{"compound": "SrCaAsH", "space_group": "Pmmm", "method": "MACE-MPA-0 (machine-learned potential)", "unit-cell volume [Å³]": 96.26, "number of atoms in the cell": 4, "volume per atom [Å³]": 24.06}
{"compound": "BaMn2Te5", "space_group": "P4/nmm", "method": "r²SCAN+rVV10", "cell volume (Z = 2) [Å³]": 549.6}
{"compound": "MgLaZnIn2", "space_group": "I4mm", "method": "AM05", "cell volume (10 atoms) [Å³]": 237.1, "volume per atom [Å³]": 23.71}
{"compound": "BaAu3Ni2", "space_group": "P6/mmm", "method": "DFT-PBEsol", "volume of the unit cell (6 atoms) [Å³]": 111.1}
{"compound": "CdI2-type HfS2", "method": "DFT (LDA)", "unit cell volume (3 atoms) [Å³]": 62.22}
{"compound": "Ag2Ge2O7", "space_group": "C2/c", "method": "DFT-r2SCAN", "unit-cell volume (Z = 4) [Å³]": 619.1}
{"compound": "LaBiAl2O6", "space_group": "P4/mmm", "method": "DFT-r2SCAN", "unit-cell volume [Å³]": 107.2, "number of formula units Z": 1}
{"compound": "Cs2TiSnW2O8(AsO4)2", "space_group": "P1", "method": "DFT-r2SCAN", "unit cell volume [Å³]": 445.4, "number of formula units Z": 1, "volume per atom [Å³]": 18.56}
{"compound": "Zr4FeNi", "space_group": "P4/mmm", "method": "DFT-PBEsol", "unit cell volume [Å³]": 106.2, "number of formula units Z": 1}
{"compound": "Sr2SiSb4", "space_group": "I-42d", "method": "DFT-r2SCAN", "cell volume V (28 atoms) [Å³]": 946.7}
{"compound": "Rh2In3", "space_group": "Immm", "method": "DFT-r2SCAN", "unit cell volume (Z = 2) [Å³]": 187.4, "volume per atom [Å³]": 18.74}
{"compound": "SrPbSn2O6", "space_group": "Pmm2", "method": "MACE-MPA-0 (machine-learned potential)", "cell volume (Z = 1) [Å³]": 141.1}
{"compound": "Pb4SSe2Te", "space_group": "R3m", "method": "DFT-PBEsol", "unit-cell volume (hexagonal axes, 24 atoms) [Å³]": 692.5}
{"compound": "Ir3H8", "space_group": "Pm-3m", "method": "DFT-r2SCAN", "volume of the conventional unit cell (11 atoms) [Å³]": 77.11, "volume per atom [Å³]": 7.010}
{"compound": "Co2PtCu2", "space_group": "Pmma", "method": "DFT-r2SCAN", "conventional cell volume (20 atoms) [Å³]": 241.4}
{"compound": "NdScO3", "space_group": "Pnma", "method": "optB88-vdW", "unit cell volume (20 atoms) [Å³]": 261.2, "volume per atom [Å³]": 13.06}